orthorhombic Eu2NaS3 [#71]
functional: r²SCAN
unit-cell volume: 292.4 Å³
number of formula units Z: 2
volume per atom: 24.37 Å³

La2AuGe3Si3 [Amm2]
functional: PBEsol
unit cell volume: 378.3 Å³
number of formula units Z: 2
volume per atom: 21.02 Å³

orthorhombic Ge3Hf2 [#59]
functional: r2SCAN+rVV10
volume of the conventional unit cell: 177.8 Å³
number of atoms in the cell: 10

monoclinic CrLi3O6V2 [#12]
functional: r2SCAN+U
unit cell volume (Z = 2): 213.1 Å³